DFT results

- Ag2CdGeSe4 in No. 5: PET-OMat-S (machine-learned potential) cell volume V 438.1 Å³, number of atoms in the cell 16, volume per atom 27.38 Å³
- Ti2Si2CrC5 in P3m1: PET-OMat-S (machine-learned potential) cell volume V 117.5 Å³, number of atoms in the cell 10
- LiBePS4 in No. 82: PET-OMat-S (machine-learned potential) cell volume V (14 atoms) 272.9 Å³
- Sc2Ti2Sn2O (scandium titanium tin oxide) in No. 139: r²SCAN cell volume V 260.7 Å³, number of formula units Z 2
- Li2SrAg2 in P4/mmm: r²SCAN cell volume V 116.6 Å³, number of atoms in the cell 5, volume per atom 23.32 Å³
- In3GaAs4 (indium gallium arsenide) in No. 6: LDA cell volume V 209.8 Å³, number of atoms in the cell 8
- CaPtN (calcium platinum nitride) in No. 131: r²SCAN cell volume V 101.0 Å³, number of formula units Z 2
- Rb2CsTcO4 (rubidium cesium technetium oxide) in No. 82: r2SCAN-L cell volume V (16 atoms) 352.7 Å³